{"compound": "Sc2Rh5B2As", "space_group": "P4/mbm", "method": "r²SCAN", "volume-normalised absorption cross-section of a small spherical particle in water over 400–700 nm [μm²/μm³]": 12, "volume-normalised absorption cross-section of a small spherical particle in water over 700–1350 nm [μm²/μm³]": 4.8}
{"compound": "rhombohedral Sr₂Ag₆Al₃", "space_group": "R-3c", "method": "r²SCAN", "volume-normalised absorption cross-section of a small spherical particle in water over 400–700 nm [μm²/μm³]": 22, "volume-normalised absorption cross-section of a small spherical particle in water over 700–1350 nm [μm²/μm³]": 4.2}
{"compound": "PdPt2Cu2", "space_group": "Cmmm", "method": "r²SCAN", "volume-normalised absorption cross-section of a small spherical particle in water over 400–700 nm [μm²/μm³]": 17, "volume-normalised absorption cross-section of a small spherical particle in water over 700–1350 nm [μm²/μm³]": 3.0}
{"compound": "monoclinic Y₄Ni₂Ga₅", "space_group": "P2/m", "method": "r²SCAN", "volume-normalised absorption cross-section of a small spherical particle in water over 400–700 nm [μm²/μm³]": 20, "volume-normalised absorption cross-section of a small spherical particle in water over 700–1350 nm [μm²/μm³]": 5.0}
{"compound": "ZrNiSi2", "space_group": "Cmcm", "method": "r²SCAN", "volume-normalised absorption cross-section of a small spherical particle in water over 400–700 nm [μm²/μm³]": 13, "volume-normalised absorption cross-section of a small spherical particle in water over 700–1350 nm [μm²/μm³]": 4.1}
{"compound": "BaPd2In2", "space_group": "C2/m", "method": "r²SCAN", "volume-normalised absorption cross-section of a small spherical particle in water over 400–700 nm [μm²/μm³]": 31, "volume-normalised absorption cross-section of a small spherical particle in water over 700–1350 nm [μm²/μm³]": 6.0}
{"compound": "tetragonal Hf₄MoGe₃", "space_group": "I4/mcm", "method": "r²SCAN", "volume-normalised absorption cross-section of a small spherical particle in water over 400–700 nm [μm²/μm³]": 13, "volume-normalised absorption cross-section of a small spherical particle in water over 700–1350 nm [μm²/μm³]": 5.3}
{"compound": "trigonal HfTiAs₂", "space_group": "P-3m1", "method": "r²SCAN", "volume-normalised absorption cross-section of a small spherical particle in water over 400–700 nm [μm²/μm³]": 16, "volume-normalised absorption cross-section of a small spherical particle in water over 700–1350 nm [μm²/μm³]": 5.7}
{"compound": "Ba6Pd2Ag", "space_group": "P-31m", "method": "r²SCAN", "volume-normalised absorption cross-section of a small spherical particle in water over 400–700 nm [μm²/μm³]": 39, "volume-normalised absorption cross-section of a small spherical particle in water over 700–1350 nm [μm²/μm³]": 8.2}
{"compound": "tetragonal WPd₇", "space_group": "I4/mmm", "method": "r²SCAN", "volume-normalised absorption cross-section of a small spherical particle in water over 400–700 nm [μm²/μm³]": 11, "volume-normalised absorption cross-section of a small spherical particle in water over 700–1350 nm [μm²/μm³]": 2.6}
{"compound": "tetragonal TiPt₇", "space_group": "I4/mmm", "method": "r²SCAN", "volume-normalised absorption cross-section of a small spherical particle in water over 400–700 nm [μm²/μm³]": 10, "volume-normalised absorption cross-section of a small spherical particle in water over 700–1350 nm [μm²/μm³]": 2.5}
{"compound": "tetragonal Ti₂VPdN", "space_group": "P4/mmm", "method": "r²SCAN", "volume-normalised absorption cross-section of a small spherical particle in water over 400–700 nm [μm²/μm³]": 13, "volume-normalised absorption cross-section of a small spherical particle in water over 700–1350 nm [μm²/μm³]": 3.9}